Calculated properties

BaCu2Te2 (I4/mmm, tetragonal) by revTPSS → unit-cell volume (10 atoms) 249.9 Å³, volume per atom 24.99 Å³
OsRh31Ge16 (Pm, monoclinic) by r²SCAN → unit cell volume 673.4 Å³, number of formula units Z 1
Cs2TeO3 (P321, trigonal) by OFR2 → unit cell volume 308.4 Å³, number of atoms in the cell 12
cubic GeTe by GGA-PBEsol → unit cell volume 205.8 Å³, number of atoms in the cell 8
Ti2AuNiAl2 (P-6m2, hexagonal) by GGA-PBEsol → unit-cell volume 89.05 Å³, number of atoms in the cell 6
Mg3Cu4Sn (I4/mmm, tetragonal) by r2SCAN+SOC → unit cell volume (16 atoms) 247.4 Å³
AgCuPdSn (F-43m, cubic) by MACE-MPA-0 (machine-learned potential) → unit cell volume 269.0 Å³, number of formula units Z 4
TiMoAl6 (P4/mmm, tetragonal) by GGA-PBE → unit-cell volume (8 atoms) 123.4 Å³
Na3AgF7 (Cm, monoclinic) by r²SCAN → volume of the conventional unit cell (Z = 2) 301.0 Å³
CsOH (P3m1, trigonal) by r²SCAN → cell volume (3 atoms) 66.45 Å³
hcp Ag (P63/mmc) by GFN1-xTB (tight binding) → unit-cell volume 37.83 Å³, number of atoms in the cell 2, volume per atom 18.92 Å³
GaAlS3 (C2/m, monoclinic) by r²SCAN → unit cell volume 378.1 Å³, number of atoms in the cell 20
Sn2Se3S (Pmn2_1, orthorhombic) by r2SCAN+rVV10 → cell volume V (12 atoms) 306.2 Å³
Be15PtSe16 (C2/m) by r2SCANh → conventional cell volume 1110 Å³, number of atoms in the cell 64
NaCuO2 (Fd-3m, cubic) by HSE → unit cell volume 631.0 Å³, number of formula units Z 16
Mg3Cu3S4Te2 (P3m1, trigonal) by PET-OMat-S (machine-learned potential) → unit cell volume (Z = 1) 274.3 Å³
Ti2TaGe (P4/mmm, tetragonal) by PET-MAD-S 1.6 (machine-learned potential) → unit-cell volume 65.33 Å³, number of atoms in the cell 4
Kr (Fm-3m, cubic) by PET-OMat-S+D3(BJ) (machine-learned potential) → cell volume V (4 atoms) 207.7 Å³
Y2Fe2CSi2 (C2/m, monoclinic) by GGA-PBEsol → unit-cell volume (14 atoms) 209.1 Å³
Ba3Sr (P4/mmm, tetragonal) by PET-MAD-S 1.6 (machine-learned potential) → cell volume V (4 atoms) 243.9 Å³, volume per atom 60.98 Å³
Ta2ReS2Se4 (P3m1, trigonal) by vdW-DF-cx → cell volume (Z = 1) 188.7 Å³, volume per atom 20.97 Å³
Zr2TiN4 (Pnma, orthorhombic) by r²SCAN → unit cell volume (28 atoms) 318.1 Å³
ZnHfCl6 (P-31c, trigonal) by r2SCAN+rVV10 → unit cell volume (16 atoms) 392.8 Å³
ZrBi (Cmcm, orthorhombic) by r2SCAN+rVV10 → volume of the unit cell (24 atoms) 601.0 Å³
LaMg2Si2 (P-3m1, trigonal) by SevenNet-0 (machine-learned potential) → cell volume (Z = 1) 123.8 Å³
Rb2NaMgF6 (Fm-3m, cubic) by HSE → conventional cell volume 624.6 Å³, number of atoms in the cell 40, volume per atom 15.61 Å³
Ba4RuIr2O10 (Cmc2_1, orthorhombic) by r²SCAN → unit cell volume (68 atoms) 1013 Å³
TaNbS5 (P2/m, monoclinic) by GGA-PBEsol → volume of the conventional unit cell (14 atoms) 334.1 Å³, volume per atom 23.87 Å³
MgLa2GeO6 (P4/mmm) by GGA-PBEsol → volume of the conventional unit cell 114.5 Å³, number of formula units Z 1
Al4P3As (Amm2, orthorhombic) by LDA → conventional cell volume 329.0 Å³, number of formula units Z 2
NbSiAs (P4/nmm, tetragonal) by r²SCAN → volume of the conventional unit cell 97.19 Å³, number of formula units Z 2
HfTiGeSi3 (C2, monoclinic) by PET-OMat-S (machine-learned potential) → volume of the conventional unit cell 188.6 Å³, number of formula units Z 2